DFT results

At the r²SCAN+SOC level, hole carriers in ScPdLaTe3 (P2_1/m, monoclinic) (remark: The undoped crystal's own electrons and holes change the coefficient by 10 μV/K or more up to 10²⁰ per cm³ at 300 K, up to 10²⁰ at 600 K and up to 10²⁰ at 900 K, and the second set's often at heavier doping and lower temperature too. Those values, of which some even have their sign reversed, hang on the overlap, and on giving electrons and holes the same relaxation time. r2SCAN can close a real gap. HSE06 gives these bands no gap) shows a Seebeck coefficient α for a doping density of 1e+18/cm³ at 900 K of -25 μV/K, a Seebeck coefficient α for a doping density of 1e+19/cm³ at 900 K of -23 μV/K, a Seebeck coefficient α for a doping density of 1e+20/cm³ at 900 K of -1 μV/K and a Seebeck coefficient α for a doping density of 1e+21/cm³ at 900 K of 38 μV/K.